Calculated properties

- Cu3MgCo4O12 (Im-3): r2SCAN+U ΔE_hull 130 meV atom⁻¹, DOS(EF) 0.35 per eV per atom, Sommerfeld constant without mass enhancement 16.4 mJ/(mol K²), density 6.10 g/cm3
- CeY3N4 (Cmmm): r2SCAN ΔE_hull 13 meV atom⁻¹, energy of cohesion 6.32 eV/atom, DOS(EF) 0.41 per eV per atom, Sommerfeld constant without mass enhancement 7.68 mJ/(mol K²), density 6.37 g/cm3
- MgAgGa2 (I4/mmm): r2SCAN ΔE_hull 58 meV atom⁻¹, energy of cohesion 2.63 eV/atom, DOS(EF) 0.28 per eV per atom, Sommerfeld constant without mass enhancement 2.68 mJ/(mol K²), density 6.40 g/cm3
- CrAuAl2 (P4/mmm): r2SCAN ΔE_hull 76 meV atom⁻¹, energy of cohesion 3.81 eV/atom, DOS(EF) 0.33 per eV per atom, Sommerfeld constant without mass enhancement 3.08 mJ/(mol K²), density 8.36 g/cm3, formation energy E_f calculated with spin–orbit coupling (SOC) -0.309 eV/atom
- Nb2CoAl3 (P6_3/mmc): r2SCAN ΔE_hull 0.0 meV atom⁻¹, energy of cohesion 5.20 eV/atom, DOS(EF) 0.63 per eV per atom, Sommerfeld constant without mass enhancement 8.88 mJ/(mol K²), density 6.10 g/cm3
- SrAgAu2Ga (I-4m2): r2SCAN ΔE_hull 69 meV atom⁻¹, energy of cohesion 3.36 eV/atom, DOS(EF) 0.32 per eV per atom, Sommerfeld constant without mass enhancement 3.75 mJ/(mol K²), density 9.79 g/cm3, formation energy E_f calculated with spin–orbit coupling (SOC) -0.495 eV/atom
- ZrNb2Ge (Cmcm): r2SCAN ΔE_hull 28 meV atom⁻¹, energy of cohesion 6.16 eV/atom, DOS(EF) 0.53 per eV per atom, Sommerfeld constant without mass enhancement 5.00 mJ/(mol K²), density 7.83 g/cm3
- La6Au2CO (P2_1/c): r2SCAN ΔE_hull 0.0 meV atom⁻¹, energy of cohesion 5.15 eV/atom, DOS(EF) 0.60 per eV per atom, Sommerfeld constant without mass enhancement 14.2 mJ/(mol K²), density 7.97 g/cm3, formation energy E_f calculated with spin–orbit coupling (SOC) -1.082 eV/atom
- NdNi2Sn2 (P4/nmm): r2SCAN (remark: 4f levels left out) ΔE_hull 0.0 meV atom⁻¹, DOS(EF) 0.57 per eV per atom, Sommerfeld constant without mass enhancement 6.70 mJ/(mol K²), density 8.40 g/cm3, formation energy E_f calculated with spin–orbit coupling (SOC) -0.546 eV/atom
- TiCuAu (I4mm): r2SCAN ΔE_hull 0.0 meV atom⁻¹, energy of cohesion 4.32 eV/atom, DOS(EF) 0.36 per eV per atom, Sommerfeld constant without mass enhancement 2.55 mJ/(mol K²), density 11.35 g/cm3, formation energy E_f calculated with spin–orbit coupling (SOC) -0.347 eV/atom
- Mg3Ag5 (Cmmm): r2SCAN ΔE_hull 18 meV atom⁻¹, energy of cohesion 2.59 eV/atom, DOS(EF) 0.29 per eV per atom, Sommerfeld constant without mass enhancement 5.52 mJ/(mol K²), density 7.16 g/cm3
- Pd5Pt3 (R-3m): r2SCAN ΔE_hull 0.0 meV atom⁻¹, energy of cohesion 4.73 eV/atom, DOS(EF) 1.69 per eV per atom, Sommerfeld constant without mass enhancement 31.92 mJ/(mol K²), density 15.41 g/cm3, formation energy E_f calculated with spin–orbit coupling (SOC) -0.041 eV/atom
- Ti11Sb5 (I422): r2SCAN ΔE_hull 20 meV atom⁻¹, energy of cohesion 4.52 eV/atom, DOS(EF) 0.90 per eV per atom, Sommerfeld constant without mass enhancement 33.9 mJ/(mol K²), density 6.40 g/cm3, formation energy E_f calculated with spin–orbit coupling (SOC) -0.503 eV/atom
- Fe3Pt2 (P4/mmm): r2SCAN ΔE_hull 16 meV atom⁻¹, energy of cohesion 5.34 eV/atom, DOS(EF) 0.63 per eV per atom, Sommerfeld constant without mass enhancement 7.40 mJ/(mol K²), density 13.69 g/cm3, formation energy E_f calculated with spin–orbit coupling (SOC) -0.260 eV/atom
- Cs2Ce2PuS6 (C2/m): r2SCAN+rVV10 ΔE_hull 12 meV atom⁻¹, energy of cohesion 5.00 eV/atom, DOS(EF) 1.14 per eV per atom, Sommerfeld constant without mass enhancement 29.5 mJ/(mol K²), density 4.51 g/cm3, formation energy E_f calculated with spin–orbit coupling (SOC) -2.049 eV/atom
- Ba4PdCu (P2/m): r2SCAN+rVV10 ΔE_hull 57 meV atom⁻¹, energy of cohesion 3.08 eV/atom, DOS(EF) 0.76 per eV per atom, Sommerfeld constant without mass enhancement 10.74 mJ/(mol K²), density 4.43 g/cm3